Calculated properties

evGW0@r2SCAN gives tetragonal SiS$_{2}$ (biaxially strained by +0.8% in the (001) plane) a calculated energy gap of 4.88 eV.
DFT (r2SCAN) predicts that Ca$_{2}$MnNi$_{3}$Ge$_{4}$ (P$\bar{4}$m2) has a relative change in magnetic moment per unit volumetric strain, (dM/M)/(dV/V) of 0.73 and a bulk modulus under hydrostatic loading of 95.2 GPa.
PET-OMat-S (machine-learned potential) gives LaCoP (I4$_{1}$md) (at the lattice parameters of LaRhP) a lowest zone-center optical phonon frequency (negative if imaginary) of 65.29 cm⁻¹.
DFT (r2SCAN) predicts that Ge(SeO$_{3}$)$_{2}$ (P2$_{1}$/c) (at a temperature of 300 K) has a median group velocity of heat-carrying phonons along the direction of lowest thermal conductivity of 1.8 km s⁻¹ and a κ-weighted median phonon lifetime for transport along the least conductive direction of 24 ps.